Simulation summary

2H-barium nickelate / r2SCAN+U+rVV10 / unit cell volume 130.0 Å³ / number of formula units Z 2
Sn2HgMgP4 (I-4, #82) / HSE / unit cell volume 401.3 Å³ / number of formula units Z 2
IrOTe (P3m1, #156) / GGA-PBEsol / unit cell volume (3 atoms) 49.10 Å³ / volume per atom 16.37 Å³
BiVBaO6 (P312, #149) / PET-MAD-S 1.6+D3(BJ) (machine-learned potential) / unit-cell volume 139.3 Å³ / number of formula units Z 1
Ba3P2O2Se6 (P-3m1, #164) / r²SCAN / unit cell volume 366.0 Å³ / number of atoms in the cell 13
Sr2K2STe2 (Immm, #71) / HSE / unit cell volume (14 atoms) 518.5 Å³
Sc2SiGeO7 (P21, #4) / SevenNet-0 (machine-learned potential) / unit-cell volume 269.0 Å³ / number of atoms in the cell 22
Pb3SnGeSi (Cm, #8) / SevenNet-l3i5 (machine-learned potential) / unit cell volume (Z = 2) 418.3 Å³
Ti2TaAg3 (P4/mmm) / GGA-PBEsol / unit cell volume (6 atoms) 98.67 Å³
La4SnSe3 (I4/mmm) / GGA-PBEsol / unit cell volume (Z = 2) 464.7 Å³
Ag4ZrIr3(SO4)8 (P-1) / r2SCANh / unit cell volume 638.4 Å³ / number of atoms in the cell 48
Ge3Ga3Sb3SeS2 (P31m, #157) / MACE-MPA-0+D3(BJ) (machine-learned potential) / cell volume (Z = 1) 318.1 Å³